DFT results

According to DFT (r2SCAN), trigonal Al<sub>2</sub>NP (space group #156) has a unit-cell volume (8 atoms) of 120.1 Å³. According to SCAN, cubic Ir<sub>7</sub>Sn (space group #225) has a unit cell volume (32 atoms) of 454.9 Å³. According to r2SCAN-L, Pd3Sn (space group Fm-3m) has a unit-cell volume of 262.8 Å³ and a number of atoms in the cell of 16. At the MACE-MPA-0 (machine-learned potential) level, Na4SeO5 (space group I4) shows a unit cell volume of 266.6 Å³ and a number of formula units Z of 2. According to r2SCAN+rVV10, monoclinic Zn<sub>4</sub>As<sub>2</sub>Se (space group #5) has a volume of the conventional unit cell of 1147 Å³, a number of atoms in the cell of 56 and a volume per atom of 20.49 Å³. According to DFT (r2SCAN), La6YTh (space group P4/mmm) has a unit-cell volume of 287.4 Å³ and a number of formula units Z of 1. At the r2SCAN+U+rVV10 level, rhombohedral MnO<sub>2</sub> (space group #166) shows a unit-cell volume (hexagonal axes) of 94.05 Å³ and a number of atoms in the cell of 9. According to DFT-LDA, tetragonal TaNbNi<sub>2</sub> (space group #123) has a volume of the conventional unit cell of 53.67 Å³ and a number of formula units Z of 1. According to DFT (PBE), monoclinic LuCu<sub>5</sub>S<sub>4</sub> (space group #13) has a conventional cell volume of 338.2 Å³ and a number of atoms in the cell of 20. According to DFT (r2SCAN), orthorhombic CaAuIn (space group #62) has a cell volume V (12 atoms) of 286.8 Å³. According to DFT (r2SCAN), orthorhombic Nb<sub>3</sub>MoCo<sub>2</sub> (space group #42) has a volume of the conventional unit cell of 359.5 Å³, a number of formula units Z of 4 and a volume per atom of 14.98 Å³. At the DFT (r2SCAN) level, trigonal Li<sub>18</sub>CaMg<sub>2</sub>Hf<sub>6</sub>Zr<sub>6</sub>N<sub>24</sub> (space group #164) shows a unit-cell volume (57 atoms) of 592.8 Å³ and a volume per atom of 10.40 Å³.